DFT results

With DFT-r2SCAN, we obtain for a neutral yttrium monovacancy in Heusler Ag2InY (under yttrium-rich conditions) a formation enthalpy of 1.70 eV.
Calculations on a neutral copper monovacancy in Cu2Sc5 (No. 15) (28-atom supercell, Sc-rich conditions) with optB88-vdW (remark: doubtful: it includes the strain energy of another functional's geometry) yield a formation enthalpy of 0.87 eV.